Ru5CuGa6 [#71] was studied in r²SCAN, where its PDOS(EF) of ruthenium 4d orbitals per eV per atom of Ru equals 0.60, its PDOS(EF) of copper 3d orbitals per eV per atom of Cu equals 0.12, its PDOS(EF) of gallium 4s orbitals per eV per atom of Ga equals 0.010 and its PDOS(EF) of gallium 4p orbitals per eV per atom of Ga equals 0.11.
ordered Sr0.5Ca0.5Au [#123] was studied in r²SCAN, where its PDOS(EF) of strontium 4d orbitals per eV per atom of Sr equals 0.87, its PDOS(EF) of calcium 3d orbitals per eV per atom of Ca equals 0.63 and its PDOS(EF) of gold 5d orbitals per eV per atom of Au equals 0.050.
CoRh2Pd [#160] was studied in r²SCAN, where its PDOS(EF) of cobalt 3d orbitals per eV per atom of Co equals 0.53, its PDOS(EF) of rhodium 4d orbitals per eV per atom of Rh equals 0.95 and its PDOS(EF) of palladium 4d orbitals per eV per atom of Pd equals 1.11.
CaLa2Au3 [#65] was studied in r²SCAN, where its PDOS(EF) of calcium 3d orbitals per eV per atom of Ca equals 0.47, its PDOS(EF) of lanthanum 5d orbitals per eV per atom of La equals 0.99, its PDOS(EF) of lanthanum 4f orbitals per eV per atom of La equals 0.14 and its PDOS(EF) of gold 5d orbitals per eV per atom of Au equals 0.091.
SrAuZn2In [#44] was studied in r²SCAN, where its PDOS(EF) of strontium 4d orbitals per eV per atom of Sr equals 0.73, its PDOS(EF) of gold 5d orbitals per eV per atom of Au equals 0.087, its PDOS(EF) of zinc 3d orbitals per eV per atom of Zn equals 0.009, its PDOS(EF) of indium 5s orbitals per eV per atom of In equals 0.052 and its PDOS(EF) of indium 5p orbitals per eV per atom of In equals 0.72.
Within r²SCAN+rVV10, Y6Sb3TeSe2 [#12] is found to have a PDOS(EF) of yttrium 4d orbitals per eV per atom of Y of 0.59, a PDOS(EF) of antimony 5s orbitals per eV per atom of Sb of 0.004, a PDOS(EF) of antimony 5p orbitals per eV per atom of Sb of 0.097, a PDOS(EF) of tellurium 5s orbitals per eV per atom of Te of 0.007, a PDOS(EF) of tellurium 5p orbitals per eV per atom of Te of 0.082 and a PDOS(EF) of selenium 4p orbitals per eV per atom of Se of 0.058.
UGeS [#129] was studied in r²SCAN, where its PDOS(EF) of uranium 6d orbitals per eV per atom of U equals 0.17, its PDOS(EF) of uranium 5f orbitals per eV per atom of U equals 2.21, its PDOS(EF) of germanium 4s orbitals per eV per atom of Ge equals 0.038, its PDOS(EF) of germanium 4p orbitals per eV per atom of Ge equals 0.20 and its PDOS(EF) of sulfur 3p orbitals per eV per atom of S equals 0.076.
Within r²SCAN, BaY4Zn5 [P4/mmm] is found to have a PDOS(EF) of barium 5d orbitals per eV per atom of Ba of 0.68, a PDOS(EF) of yttrium 4d orbitals per eV per atom of Y of 1.32 and a PDOS(EF) of zinc 3d orbitals per eV per atom of Zn of 0.017.
TiPd2Zn2In [#164] was studied in r²SCAN, where its PDOS(EF) of titanium 3d orbitals per eV per atom of Ti equals 2.37, its PDOS(EF) of palladium 4d orbitals per eV per atom of Pd equals 0.33, its PDOS(EF) of zinc 3d orbitals per eV per atom of Zn equals 0.013, its PDOS(EF) of indium 5s orbitals per eV per atom of In equals 0.038 and its PDOS(EF) of indium 5p orbitals per eV per atom of In equals 0.42.
Within r²SCAN, Mo2Al13 [#2] is found to have a PDOS(EF) of molybdenum 4d orbitals per eV per atom of Mo of 0.51 and a PDOS(EF) of aluminum 3p orbitals per eV per atom of Al of 0.14.
Ca3Rh3Zn8 [#71] was studied in r²SCAN, where its PDOS(EF) of calcium 3d orbitals per eV per atom of Ca equals 0.41, its PDOS(EF) of rhodium 4d orbitals per eV per atom of Rh equals 0.40 and its PDOS(EF) of zinc 3d orbitals per eV per atom of Zn equals 0.008.
Zn2Ga8Sn [#65] was studied in r²SCAN, where its PDOS(EF) of zinc 3d orbitals per eV per atom of Zn equals 0.015, its PDOS(EF) of gallium 4s orbitals per eV per atom of Ga equals 0.080, its PDOS(EF) of gallium 4p orbitals per eV per atom of Ga equals 0.32, its PDOS(EF) of tin 5s orbitals per eV per atom of Sn equals 0.15 and its PDOS(EF) of tin 5p orbitals per eV per atom of Sn equals 0.33.